Within r2SCAN, PaInTl2F8 [I-4m2, no. 119] is found to have a closest Pa–F contact distance of 2.22 Å, a closest In–F contact distance of 2.81 Å and a closest Tl–F contact distance of 2.83 Å.
Within vdW-DF3-opt2, Mg2SrF6 [P-31m, no. 162] is found to have a bulk modulus of 70 GPa.
K3CmO3 [Imma] was studied in r2SCAN, where its electron effective mass m_n* (density of states) equals 0.55 m_0, its N_C (300 K) equals 1e+19 cm^-3, its energy of the next same-spin conduction band above the lowest conduction band equals 1.45 eV, its effective mass of holes equals 8.4 m_0, its density of states effective mass of holes equals 14 m_0 and its VB effective density of states at 300 K equals 1.3e+21 cm^-3.
FeWP8 [P-31c, no. 163] was studied in r2SCAN, where its elastic constant C11 equals 328 GPa, its elastic constant C12 equals 68.8 GPa, its elastic constant C13 equals 70.5 GPa, its elastic constant C33 equals 368 GPa, its elastic constant C44 equals 135 GPa and its elastic constant C15 equals 11.6 GPa.
Within r2SCAN, Ga5Mg4Sc [P4/mmm, no. 123] is found to have a width of the energy range where the principal components of Re ε differ in sign of 0.00 eV and an average interband dielectric loss factor ε″ over the 800–2500 nm band of 68.
Within vdW-DF-cx, Pd5GeSb [P4/mmm, no. 123] is found to have a crystallographic density D_x of 10.76 g cm⁻³, an energy relative to the most stable decomposition products of 27 meV per atom and a N(E_F) of 0.40 per eV per atom.
Within HSE06+SOC, conduction electrons in nevskite (BiSe) [P-3m1, no. 164] is found to have a S (600 K, doping 1e+18 cm⁻³) of -31 uV/K, a S (600 K, doping 1e+19 cm⁻³) of -35 uV/K and a S (600 K, doping 1e+20 cm⁻³) of -59 uV/K.
AlCr4 [C2/m, no. 12] was studied in MACE-MPA-0 (machine-learned potential), where its V/N equals 12 Å³/atom.
Within PBEsol, Ti2CSb [P63/mmc, no. 194] is found to have a softest optical mode frequency at q = 0 (negative if unstable) of 80.18 cm-1.
The (110) surface of Pa3Sb4 [I-43d] (ending in Pa over Sb and, on the other side, ending in Sb over Pa) was studied in r2SCAN+rVV10, where its avg. surface energy γ_s equals 1.27 J m-2 and its half the trace of the mean surface stress tensor (tensile positive) equals 0.3 N/m.
Within r2SCAN with HSE06 band edges, nitrogen replacing tellurium (N_Te) in VCu3Te3S [R3m, no. 160] (at the chemical potential limit most favorable to the defect) (remark: further charges may be stable) is found to have a defect formation energy at the valence band maximum (q = 0) of 2.46 eV and a defect formation energy at the valence band maximum (q = -1) of 2.51 eV.
Within r2SCAN+rVV10 with HSE06 band edges, a germanium interstitial (Ge_i) in rhombohedral GeTe is found to have an unpaired electron count at charge +2 of 0.00, an unpaired electron count at charge 0 of 0.00 and an unpaired electron count at charge -1 of 1.